When K2NaAlH6 (space group Fm-3m) is calculated with GGA-PBE, the volume of the unit cell (Z = 4) is 536.0 Å³.
We ran r2SCAN+D3 on barium hexachloroplatinate (BaPtCl6) (space group R-3m, no. 166) and found that its volume of the conventional unit cell (hexagonal axes, Z = 3) is 611.8 Å³.
We ran PET-OMat-S (machine-learned potential) on AgIrY2C (space group P4/mmm, no. 123) and found that its cell volume is 97.74 Å³, its number of formula units Z is 1 and its volume per atom is 19.55 Å³.
When Al2TeSe (space group R3m, no. 160) is calculated with LDA, the unit cell volume (hexagonal axes, 12 atoms) is 324.7 Å³.
When NiPt2Pd3Si2Ge (space group Pm, no. 6) is calculated with MACE-MPA-0 (machine-learned potential), the unit cell volume is 129.0 Å³, the number of formula units Z is 1 and the volume per atom is 14.33 Å³.
When HgGeTe (space group P3m1, no. 156) is calculated with r2SCAN+rVV10, the cell volume is 81.27 Å³ and the number of atoms in the cell is 3.
When magnesium metagermanate (MgGeO3) (space group I4/mcm, no. 140) is calculated with GGA-PBE, the volume of the conventional unit cell (20 atoms) is 198.4 Å³.
We ran PET-MAD-S 1.6 (machine-learned potential) on Cu2K2SeS (space group C2/m, no. 12) and found that its cell volume V (24 atoms) is 550.5 Å³.
We ran r2SCAN+U on ScFe3O6 (space group C2/c, no. 15) and found that its cell volume V is 905.6 Å³ and its number of formula units Z is 8.
When GaAg3SrSe4 (space group Pca21, no. 29) is calculated with r2SCAN+rVV10, the cell volume V is 1823 Å³ and the number of formula units Z is 8.
When delta-Zr3Y4O12 is calculated with SevenNet-0+D3(BJ) (machine-learned potential), the volume of the unit cell (hexagonal axes, 57 atoms) is 742.5 Å³.
When InSiTe3 (space group P-31m, no. 162) is calculated with HSE06+D3, the unit-cell volume is 314.3 Å³ and the number of formula units Z is 2.
When Sn3SiGe4 (space group P3m1) is calculated with GFN1-xTB (tight binding), the unit-cell volume (8 atoms) is 218.1 Å³.
When PdNiGeSi (space group Pmn21) is calculated with GGA-PBE, the unit cell volume (Z = 2) is 115.8 Å³ and the volume per atom is 14.47 Å³.
When CuMn7O8 (space group P4/mmm, no. 123) is calculated with GGA-PBEsol (remark: not the ground state), the conventional cell volume (Z = 1) is 162.9 Å³ and the volume per atom is 10.18 Å³.
We ran r²SCAN on SnHgCuAgSe4 (space group Aem2, no. 39) and found that its volume of the unit cell (Z = 4) is 852.6 Å³.
When Nb8Pd (space group Fmmm) is calculated with r²SCAN, the cell volume is 634.3 Å³, the number of formula units Z is 4 and the volume per atom is 17.62 Å³.
We ran HSE on Al5Cu3NiIr (space group P4mm, no. 99) and found that its volume of the conventional unit cell is 129.2 Å³ and its number of atoms in the cell is 10.
When zinc-blende SiGe is calculated with GGA-PBEsol, the volume of the conventional unit cell is 169.9 Å³ and the number of formula units Z is 4.
When HfZr5Ga3N3 (space group Cm) is calculated with HSE, the unit cell volume is 382.5 Å³, the number of formula units Z is 2 and the volume per atom is 15.94 Å³.
When calcium monophosphide (CaP) (space group P-62m, no. 189) is calculated with r2SCAN+rVV10, the unit cell volume is 286.2 Å³ and the number of formula units Z is 6.
We ran rev-vdW-DF2 on ditungsten nitride (W2N) (space group P63/mmc, no. 194) and found that its conventional cell volume is 72.96 Å³, its number of atoms in the cell is 6 and its volume per atom is 12.16 Å³.
When dibarium ferrite (Ba2Fe2O5) (space group Ama2, no. 40) is calculated with r²SCAN, the conventional cell volume (36 atoms) is 535.3 Å³.
When Bi2PdMg (space group P3m1, no. 156) is calculated with r2SCAN+rVV10, the unit cell volume (Z = 1) is 104.0 Å³.